Computed values

With DFT-r2SCAN, we obtain for orthorhombic LaMgAuAl<sub>2</sub> intermetallic in #44 a volume of the conventional unit cell of 221.3 Å³ and a number of atoms in the cell of 10.
With DFT-PBEsol, we obtain for trigonal Cd<sub>3</sub>PbS<sub>3</sub>Se in #156 a volume of the conventional unit cell of 221.0 Å³ and a number of formula units Z of 1.
With PET-OMat-S (machine-learned potential), we obtain for orthorhombic RbPbIBr<sub>2</sub> in #36 a volume of the conventional unit cell of 820.2 Å³ and a number of atoms in the cell of 20.
Calculations on Mn5Fe in Cmmm with DFT-r2SCAN yield a volume of the conventional unit cell (12 atoms) of 161.3 Å³.
Calculations on tetragonal ZrTaAg intermetallic in #129 with EAM (force field) yield a volume of the conventional unit cell of 117.2 Å³ and a number of formula units Z of 2.
With HSE12s, we obtain for hexagonal ScAuAl intermetallic in #189 a volume of the conventional unit cell (9 atoms) of 165.8 Å³.
With r²SCAN+U, we obtain for Ba2Cu2Te4O11Br2 in P-1 a volume of the conventional unit cell of 749.7 Å³ and a number of atoms in the cell of 42.
With MACE-MPA-0 (machine-learned potential), we obtain for orthorhombic CrNbC<sub>2</sub> (chromium niobium carbide) in #25 a volume of the conventional unit cell of 40.17 Å³ and a number of formula units Z of 1.